Simulation summary

At the DFT-HSE06 level, WTaMo4 (Cmmm) shows a cell volume V (Z = 2) of 190.1 Å³.